DFT results

| Compound | Space group | Functional | Total spin magnetic moment with spin-orbit coupling [μB per formula unit] |
|---|---|---|---|
| V5Sb(PO4)6 | P1 | r2SCAN+U | 2.00 |